Calculated properties

We ran r2SCAN+rVV10 on SiTe (No. 36) and found that its rate of change of the band gap with pressure is 47.2 meV/GPa, its calculated band gap volume deformation potential is -1.08 eV, its calculated hydrostatic deformation potential of the lowest direct gap (dE/d ln V) is -1.80 eV and its bulk modulus is 22.9 GPa.
We ran r2SCAN on Cr6AlSn (No. 148) and found that its Drude plasma frequency is 1.81 eV, its rms Fermi velocity ⟨v_F²⟩^(1/2) is 1.99 ×10⁵ m/s, its resistivity–mean free path product (ρλ) is 32.2 ×10⁻¹⁶ Ω m², its ωp,min is 1.78 eV, its maximum plasma energy ħω_p is 1.86 eV and its best-axis ρλ is 30.7 ×10⁻¹⁶ Ω m².
When C10H10OS (No. 2) is calculated with r2SCAN+rVV10, the hole effective mass mh* at 2° to the [1−10] axis is 8.4 m0, the effective hole mass along the ab-plane normal is 16 m0 and the hole effective mass mh* at 7° to the [110] axis is 41 m0.
We ran r2SCAN on ZnC4O4·2H2O (No. 15) and found that its phonon free energy at 50 K is 162 meV atom⁻¹, its phonon free energy at 100 K is 161 meV atom⁻¹, its phonon free energy at 200 K is 153 meV atom⁻¹, its phonon free energy at 298 K is 140 meV atom⁻¹, its phonon free energy at 600 K is 74 meV atom⁻¹ and its phonon free energy at 1000 K is -57 meV atom⁻¹.
When CoIr2Ge4 (No. 12) is calculated with r2SCAN, the main component Vzz of the EFG tensor at Co is -1.89 ×10²¹ V/m², the asymmetry parameter of the electric field gradient at Co is 0.65, the abs(CQ) for Co is 19.2 MHz and the Co NQR frequency ν_NQR (highest line) is 3.93 MHz.
We ran PBEsol on Ge7C (No. 38) (+0.8% (001) biaxial strain) (remark: without LO-TO splitting) and found that its highest Γ-point phonon frequency is 519 cm-1.
When ScTi2 (No. 59) is calculated with r2SCAN, the magnetic moment is 0.07 μB/atom.
When C12H10Cl2N6O8 (No. 2) is calculated with r2SCAN+rVV10, the splitting of the top two valence bands is 0.81 eV.
When layered LiCoO2 (R-3m) is calculated with r2SCAN+U, the shortest Co–O bond length is 1.92 Å and the shortest Li–O bond length is 2.08 Å.
We ran HSE06 on Y2CuO2 (No. 139) (with the lattice vectors of Y2AuO2) and found that its average DOS within approximately ±0.2 eV of the Fermi level is 0.164 states/eV per atom.
We ran r2SCAN+rVV10 shifted to the HSE06 gap on Rb3VTe2S2 (No. 42) and found that its refractive index na at 589 nm is 2.55, its real part of the refractive index for E ∥ b at 589 nm is 3.05 and its RI at 589 nm (along c) is 2.72.
When LiTlP2O7 (No. 4) is calculated with r2SCAN, the electron effective mass for density of states calculations is 0.76 m0, the Nc at 300 K is 1.7e+19 cm⁻³, the energy offset of the second conduction band from the first is 1.02 eV, the hole eff. mass is 5.4 m0, the effective hole mass for density of states calculations is 10 m0 and the VB effective density of states at 300 K is 8.5e+20 cm⁻³.